Simulation summary

Pt2Fe2O7 (Fd-3m, cubic) (absolute temperature 300 K) was studied in r2SCAN+U, where its phononic part of the thermal conductivity equals 6.2 W/m·K, its isotopically pure lattice thermal conductivity equals 6.2 W/m·K, its κL at 100 nm grain size equals 3.7 W/m·K, its lattice contribution to the thermal diffusivity equals 2.1 mm²/s, its ρc_v equals 2.93 MJ/(m³ K) and its heat-capacity-weighted anharmonic phonon linewidth as a percentage of frequency equals 3.7.
CaHOF (Pmn21, orthorhombic) was studied in HSE06, where its calculated bandgap energy equals 6.9 eV.
Within r2SCAN+U, Co2TeO3 (C2/c, monoclinic) is found to have a pressure coefficient of the band gap dE_g/dP of 379 meV/GPa, a calculated volumetric deformation potential of the energy gap of -9.09 eV, a calculated aV (lowest direct gap) of -7.31 eV, a d ln μ/d ln V of the magnetic moment μ of 0.00 and a bulk modulus B of 24.0 GPa.
Within r²SCAN, Zn4Pd4Gd3 (Immm, orthorhombic) is found to have a maximum local moment m_max of 7.11 μB, a volume magnetization μ0M of 0.00 T, an unsigned degree of spin polarisation at EF of 0.00 % and a min(E_non-FM) − EFM of -4 meV per magnetic atom.
Within HSE06, arsenic-site oxygen in SnBeAsP (I212121, orthorhombic) is found to have an E(0/1+) - E_VBM of 0.24 eV, a donor ionization energy (0/1+) of 1.14 eV, an acceptor ionization energy (1-/0) of 0.24 eV, an E_CBM - E(1-/0) of 1.14 eV, an E(2-/1-) - E_VBM of 1.25 eV and an E_CBM - E(2-/1-) of 0.13 eV.
Within r2SCAN+U, PuRbCsO3 (C2/c, monoclinic) is found to have a main component Vzz of the EFG tensor at Cs of 13.0 ×10²¹ V/m², an electric field gradient asymmetry η at the cesium nucleus of 0.16, a magnitude of the Cs quadrupole coupling constant of 1.08 MHz, a highest pure quadrupole resonance frequency of cesium of 0.231 MHz, a main component Vzz of the EFG tensor at Rb of -5.66 ×10²¹ V/m² and an electric field gradient asymmetry η at the rubidium nucleus of 0.05.
a (0001)-oriented InRhU surface (P-62m, hexagonal) (outermost layer Rh2In3, subsurface U3Rh) was studied in r²SCAN, where its WF equals 4.1 eV.
AgLi5S3 (C2/c, monoclinic) was studied in r²SCAN, where its 4d-projected electron count per Ag site in the occupied bands equals 9.9, its silver 4d band centre (filled states only, valence band top at zero) equals -3.28 eV, its 3p-projected electron count per S site in the occupied bands equals 5.3 and its sulfur 3p band centre (filled states only, valence band top at zero) equals -2.17 eV.